- SiO2 [P6222]: PBE+D3 volume of the unit cell (9 atoms) 124.2 Å³, volume per atom 13.80 Å³
- MgTiCu4 [F-43m, #216]: SevenNet-l3i5 (machine-learned potential) unit cell volume 332.6 Å³, number of atoms in the cell 24